Compound & Space group & Method & Result \\
\hline
Co3 Mn1 Pt12 & P4/mmm & r²SCAN & 3d-projected electron count per Mn site in the occupied bands 5.5; Mn 3d-band center vs. E$_F$ (occupied states) -2.89 eV; 3d-projected electron count per Co site in the occupied bands 7.5; Co 3d-band center vs. E$_F$ (occupied states) -2.79 eV; 5d-projected electron count per Pt site in the occupied bands 9.0; Pt 5d-band center vs. E$_F$ (occupied states) -3.58 eV \\
Co1 Ti2 V2 & I4/mmm & r²SCAN & 3d-projected electron count per Ti site in the occupied bands 3.0; Ti 3d-band center vs. E$_F$ (occupied states) -1.69 eV; 3d-projected electron count per V site in the occupied bands 4.0; V 3d-band center vs. E$_F$ (occupied states) -1.27 eV; 3d-projected electron count per Co site in the occupied bands 7.8; Co 3d-band center vs. E$_F$ (occupied states) -2.35 eV \\
Ge1 Hf4 Zn1 & P4/mcc & r²SCAN & 4p-projected electron count per Ge site in the occupied bands 3.1; Ge 4p-band center vs. E$_F$ (occupied states) -3.26 eV \\
As16 Te3 & R$\bar{3}$m & r2SCAN+rVV10 & 5p-projected electron count per Te site in the occupied bands 4.0; Te 5p-band center vs. E$_F$ (occupied states) -3.52 eV \\
In3 Pt12 Zr1 & P4/mmm & r²SCAN & 5p-projected electron count per In site in the occupied bands 2.1; In 5p-band center vs. E$_F$ (occupied states) -4.70 eV \\
Cr1 Fe3 Zr2 & P6$_3$/mmc & r²SCAN & 4d-projected electron count per Zr site in the occupied bands 3.2; Zr 4d-band center vs. E$_F$ (occupied states) -2.00 eV; 3d-projected electron count per Cr site in the occupied bands 5.1; Cr 3d-band center vs. E$_F$ (occupied states) -1.97 eV; 3d-projected electron count per Fe site in the occupied bands 6.7; Fe 3d-band center vs. E$_F$ (occupied states) -2.44 eV \\
SrAu2Te2 & I41/amd & r2SCAN+rVV10 & 5d-projected electron count per Au site in the occupied bands 9.8; occupied Au 5d band centre relative to the VBM -2.93 eV; 5s-projected electron count per Te site in the occupied bands 1.8; occupied Te 5s band centre relative to the VBM -10.96 eV; 5p-projected electron count per Te site in the occupied bands 4.9; occupied Te 5p band centre relative to the VBM -2.23 eV \\
C$_{12}$H$_{12}$ClN$_3$O$_5$ & P$\bar{1}$ & r2SCAN+rVV10 & 2p-projected electron count per C site in the occupied bands 2.7; occupied C 2p band centre relative to the VBM -5.04 eV; 1s-projected electron count per H site in the occupied bands 0.7; occupied H 1s band centre relative to the VBM -5.48 eV; 2p-projected electron count per O site in the occupied bands 4.4; occupied O 2p band centre relative to the VBM -3.65 eV \\
La1 Sr1 Zn2 & P4/mmm & r²SCAN & 5d-projected electron count per La site in the occupied bands 2.9; La 5d-band center vs. E$_F$ (occupied states) -1.51 eV; 4f-projected electron count per La site in the occupied bands 0.2; La 4f-band center vs. E$_F$ (occupied states) -0.83 eV; 3d-projected electron count per Zn site in the occupied bands 10; Zn 3d-band center vs. E$_F$ (occupied states) -7.21 eV \\
C$_{18}$H$_{20}$CuN$_6$O$_{14}$ & P$\bar{1}$ & r2SCAN+rVV10 & 3d-projected electron count per Cu site in the occupied bands 9.2; occupied Cu 3d band centre relative to the VBM -2.00 eV; 2p-projected electron count per C site in the occupied bands 2.6; occupied C 2p band centre relative to the VBM -5.55 eV; 2p-projected electron count per O site in the occupied bands 4.5; occupied O 2p band centre relative to the VBM -3.96 eV \\
MnVO4 & Cmcm & r2SCAN+U & 3d-projected electron count per Mn site in the occupied bands 4.8; occupied Mn 3d band centre relative to the VBM -4.16 eV; 3d-projected electron count per V site in the occupied bands 2.9; occupied V 3d band centre relative to the VBM -4.40 eV; 2p-projected electron count per O site in the occupied bands 4.9; occupied O 2p band centre relative to the VBM -3.62 eV \\
Bi2 La5 Pd1 & Pnma & r2SCAN+rVV10 & 6s-projected electron count per Bi site in the occupied bands 1.6; Bi 6s-band center vs. E$_F$ (occupied states) -10.97 eV; 6p-projected electron count per Bi site in the occupied bands 3.6; Bi 6p-band center vs. E$_F$ (occupied states) -2.56 eV \\
C1 S4 Sc8 Se3 & R$\bar{3}$m & r²SCAN & 3p-projected electron count per S site in the occupied bands 4.8; S 3p-band center vs. E$_F$ (occupied states) -5.33 eV \\
Al1 Fe2 Mn1 & F$\bar{4}$3m & r²SCAN & 3d-projected electron count per Fe site in the occupied bands 6.8; Fe 3d-band center vs. E$_F$ (occupied states) -2.30 eV; 3d-projected electron count per Mn site in the occupied bands 5.8; Mn 3d-band center vs. E$_F$ (occupied states) -2.51 eV; 3p-projected electron count per Al site in the occupied bands 2.8; Al 3p-band center vs. E$_F$ (occupied states) -3.48 eV \\
beta-Na$_2$S$_2$ & - & r²SCAN & 3p-projected electron count per S site in the occupied bands 4.8; occupied S 3p band centre relative to the VBM -2.51 eV \\
Au1 Bi2 Pd4 & C2/m & r²SCAN & 4d-projected electron count per Pd site in the occupied bands 9.4; Pd 4d-band center vs. E$_F$ (occupied states) -2.68 eV; 5d-projected electron count per Au site in the occupied bands 9.7; Au 5d-band center vs. E$_F$ (occupied states) -4.37 eV; 6s-projected electron count per Bi site in the occupied bands 1.8; Bi 6s-band center vs. E$_F$ (occupied states) -11.07 eV \\